DFT results

crystal; symmetry; theory; result
CuGaHg2S4; I-42m; HSE06; "conventional cell volume 356.3 Å³; number of formula units Z 2; volume per atom 22.27 Å³"
CHfSiSn; P3m1; rev-vdW-DF2; "conventional cell volume 212.8 Å³; number of formula units Z 3"
BiSb3S3Te3; Cm; PBE+D3(BJ); "conventional cell volume 549.9 Å³; number of formula units Z 2"
AsN; Cm; r2SCAN+rVV10; "conventional cell volume (Z = 4) 188.4 Å³; volume per atom 23.55 Å³"
Ga6MoNb; P4/mmm; r2SCAN+rVV10; "conventional cell volume 121.6 Å³; number of atoms in the cell 8"
GeNb2V3; R-3m; r2SCAN; "conventional cell volume (hexagonal axes) 270.0 Å³; number of formula units Z 3"
HfNb6Se16Ti2W; P-6m2; r2SCAN+rVV10; "conventional cell volume 541.1 Å³; number of formula units Z 1"
Al4AsGaP2Sb2; C2; HSE06; "conventional cell volume 967.5 Å³; number of formula units Z 4"
AgZn4Ga; F-43m; r2SCAN; "conventional cell volume 372.7 Å³; number of formula units Z 4; volume per atom 15.53 Å³"
CaFe2HfO6; R32; PBEsol; "conventional cell volume (hexagonal axes) 305.1 Å³; number of atoms in the cell 30"
NaS2Sc; P63/mmc; SevenNet-l3i5 (machine-learned potential); "conventional cell volume 165.0 Å³; number of atoms in the cell 8"
anti-CdI2-type OTi2; -; PBEsol; conventional cell volume (Z = 1) 35.73 Å³